Computed values

RPA@r2SCAN predicts that HfTiPd4 (P4/mmm) (remark: doubtful: it includes the strain energy of another functional's geometry) has an energy relative to the Cmmm order of 8.969 meV/atom.